First-principles data

Compound & Symmetry & Theory & Cell volume (hexagonal axes) [Å³] & Number of formula units Z \\
\hline
Pb5HgSSe5 & R3 & DFT-PBEsol & 1195 & 3 \\